Calculated properties

1. rhombohedral Sc3CoRu3In (#166), gap: HSE06, wavelength: 365, period: 100, width: 30, height: 150: Meep, on r2SCAN wire-grid polarizer extinction ratio at 365 nm 40.5 dB, transmission of the wire grid at 365 nm 63 %
2. orthorhombic ZrNbSb (#62): Meep, on r2SCAN wire-grid polarizer extinction ratio at 365 nm 31.4 dB, transmission of the wire grid at 365 nm 65 %